Calculated properties

At the r²SCAN level, the (103) surface of Ba2CaO2F2 in I4/mmm (ending in half a plane of O over F) shows an empty surface states below conduction bottom of 0.59 eV and a tensile surface stress averaged over directions of -0.5 N/m.

According to r²SCAN+rVV10, a (110)-oriented surface of Rb2MnTe2 (rubidium manganese telluride) in Ibam, #72 (outermost layer Rb, subsurface Te) has an empty surface states below conduction bottom of 0.24 eV and a tensile surface stress averaged over directions of 0.1 N/m.

According to r²SCAN, a (001)-oriented surface of breyite (CaSiO3) in P-1, #2 (outermost layer 2 O, subsurface O) has an empty surface states below conduction bottom of 0.18 eV and a tensile surface stress averaged over directions of 0.0 N/m.

According to r²SCAN+rVV10, TeO2(010) in C2/c, #15 (outermost layer Te, subsurface 2 O) has an empty surface states below conduction bottom of 0.11 eV and a tensile surface stress averaged over directions of 0.1 N/m.